Computed values

P-3m1 SrZn2As2(10-11) on Pmn21 Cu2HgSiSe4(010) by r²SCAN+rVV10 => work of separation 0.473 J/m², shortest distance across 2.32 Å, interface dipole -0.395 eV
CuMnAs(001) (P4/nmm) deposited on ZrRh3(100) (Pm-3m) by r²SCAN+rVV10 => work of separation 4.75 J/m², shortest distance across 2.45 Å, contact potential 0.508 eV